DFT results

| Formula | Symmetry | System | observed | Functional | net magnetic moment μ [μB/atom] |
|---|---|---|---|---|---|
| GdVO₄ | I4₁/a | - | - | HSEsol | 1.17 |
| K3Sr2UTe6 | C2/m | - | - | r2SCAN+rVV10 | 0.00 |
| Cu₂Mg₃(PO₄)₃ | C2/c | - | - | r2SCAN+U | 0.00 |
| BeSnAs₂ | Pna2₁ | - | - | r2SCAN+rVV10 | 0.00 |
| CoNi₃ | P6₃/mmc | - | Co0.25Ni0.75 (alloy, Fm-3m): saturation moment per atom = 0.89 μB | DFT-r2SCAN | 1.05 |
| FeCo₅(1 1 0) | P4/mmm | slab thickness = 5.2 Å | - | DFT-r2SCAN | 2.03 |
| Pd₃Ag₅ | Cmmm | - | - | r2SCAN+rVV10 | 0.00 |
| CeSF | P4/nmm | - | - | PBEsol+SOC | 0.28 |